Simulation summary

[r2SCAN+U] trigonal NiTiTeO₆ (P-31c): average phonon frequency of the Ni atoms = 177 cm-1, average phonon frequency of the Ti atoms = 310 cm-1, average phonon frequency of the Te atoms = 248 cm-1, average phonon frequency of the O atoms = 477 cm-1
[r2SCAN+rVV10] monoclinic MnSnSe₄ (P2/m): average phonon frequency of the Mn atoms = 207 cm-1, average phonon frequency of the Sn atoms = 130 cm-1, average phonon frequency of the Se atoms = 140 cm-1
[r2SCAN+rVV10] SnSb4Te7 (P-3m1): mean vibrational frequency = 87 cm-1, Debye temperature from the mean phonon frequency = 167 K, largest phonon band gap = 0 cm-1, zero-point energy = 16.2 meV per atom, mass-specific isochoric heat capacity at 298 K = 0.196 J/(g K)
[r²SCAN] tetragonal Cs₂AsOF₅ (I4mm): average phonon frequency of the Cs atoms = 60 cm-1, average phonon frequency of the As atoms = 322 cm-1, average phonon frequency of the O atoms = 445 cm-1, average phonon frequency of the F atoms = 311 cm-1
[r2SCAN+rVV10] cubic SrCaAuBi (F-43m): average phonon frequency of the Sr atoms = 108 cm-1, average phonon frequency of the Ca atoms = 137 cm-1, average phonon frequency of the Au atoms = 33 cm-1, average phonon frequency of the Bi atoms = 70 cm-1
[r²SCAN] orthorhombic magnesium selenate (MgSeO₄) (Pnma): average phonon frequency of the Mg atoms = 289 cm-1, average phonon frequency of the Se atoms = 348 cm-1, average phonon frequency of the O atoms = 472 cm-1
[r²SCAN] LiAlGe (F-43m): average phonon frequency of the Li atoms = 332 cm-1, average phonon frequency of the Al atoms = 264 cm-1, average phonon frequency of the Ge atoms = 167 cm-1
[r²SCAN] monoclinic Ir₂O₂F₃ (C2/c): average phonon frequency of the Ir atoms = 197 cm-1, average phonon frequency of the O atoms = 543 cm-1, average phonon frequency of the F atoms = 353 cm-1
[r2SCAN+U] Cs2CoSiO4 (Cmc21): average phonon frequency of the Cs atoms = 68 cm-1, average phonon frequency of the Co atoms = 208 cm-1, average phonon frequency of the Si atoms = 567 cm-1, average phonon frequency of the O atoms = 434 cm-1